{"compound": "Si0.92P0.08O2.04 glass", "method": "r²SCAN+rVV10", "remark": "a learned potential made the glass; this method failed its lab check; its conductivities tend to be low", "κ_AF(600 K) [W/m·K]": 1.05}
{"compound": "BaCaSnO4", "space_group": "Cmc21", "method": "HSE06", "calculated minimum direct band gap [eV]": 4.498}
{"compound": "orthorhombic Y3Rh4In4", "space_group": "Immm", "method": "r²SCAN", "free-carrier plasma frequency [eV]": 3.24, "root mean square (RMS) electron velocity on the Fermi surface [×10⁵ m/s]": 4.14, "λ × ρ_0 [×10⁻¹⁶ Ω m²]": 20.5, "ħω_p,min [eV]": 2.63, "max. plasma freq. [eV]": 4.04, "resistivity × MFP along the best axis [×10⁻¹⁶ Ω m²]": 13.3}
{"compound": "rhombohedral KYSSe", "space_group": "R3m", "method": "G0W0+BSE", "binding energy of the first direct exciton [eV]": 0.560, "lowest bright exciton energy [eV]": 3.870, "n at 589 nm including e–h interaction": 2.345}
{"compound": "orthorhombic HfNbN2", "space_group": "Pbcm", "method": "r²SCAN", "bare conduction-electron plasma energy E_p [eV]": 3.78, "smallest eigenvalue of the unscreened plasma frequency tensor [eV]": 1.76, "lowest plasmon energy ħω_pl [eV]": 1.86, "width of the transparent window on the high-energy side of the plasmon [eV]": 0.00, "percentage of solar radiation absorbed by an opaque slab [%]": 53, "visible light transmittance of a 10 nm film [%]": 35}
{"compound": "tetragonal MgCdSe2", "space_group": "P-4m2", "method": "HSE06", "calculated VBM–CBM gap [eV]": 2.5}
{"compound": "trigonal Ba3ZrSn2O9 (01-12) surface", "space_group": "P-3m1", "system": "terminated by a half layer of O over BaSnO, 2 O and BaZrO, from the bulk band edges", "method": "HSE06", "E_vac − E_VBM [eV]": 6.7}
{"compound": "trigonal Fe2Ni7", "space_group": "P-31m", "method": "r²SCAN", "shear modulus G [GPa]": 90, "E [GPa]": 236}
{"compound": "hexagonal Zr5Ge3(10-10)/orthorhombic SrZrO3(001)", "method": "r²SCAN+rVV10", "d_min (film–substrate) [Å]": 2.02, "interface dipole [eV]": 0.952}
{"compound": "YScNi2Al", "space_group": "Imm2", "method": "r²SCAN", "interband contribution to ε_2 at 3 eV": 13, "interband contribution to ε_2 at 5 eV": 5.8}
{"compound": "monoclinic vanadium(V) oxyfluoride", "space_group": "P21/c", "method": "HSE06", "calculated smallest direct band-gap energy E_g,dir [eV]": 4.55, "calculated fundamental gap including spin–orbit effects [eV]": 4.47}
{"compound": "P6/mmm VB2(10-11) on I41/amd TiO2(101)", "method": "r²SCAN+rVV10", "remark": "this method failed a lab check: work of separation", "separation work [J m⁻²]": 0.875}